| Crystal | Symmetry | Theory | Total spin moment per formula unit [μB] |
|---|---|---|---|
| CaCs2F4 | I4/mmm | r²SCAN+rVV10 | 0.00 |